r2SCAN meta-GGA gives Mn7Ni8Be (space group Pm-3m) a calculated density of 7.46 g/cc, a signed distance to the hull of all other phases (positive above) of 40 meV atom⁻¹, an atomization energy per atom of 4.25 eV per atom and a total density of states (TDOS) at E_F of 0.44 per eV per atom.